Simulation summary

When AuGaTe₄ in C2/m, no. 12 is calculated with r2SCAN+rVV10, the absorption of a small sphere in water (400 to 700 nm) is 14 μm²/μm³ and the absorption of a small sphere in water (700 to 1350 nm) is 3.0 μm²/μm³.